## Co2YB2 (space group I4/mmm, No. 139)
PBEsol results
bulk modulus: 153 GPa

## PdP2 (space group C2/c, No. 15)
SevenNet-l3i5 (machine-learned potential) results
bulk modulus: 78 GPa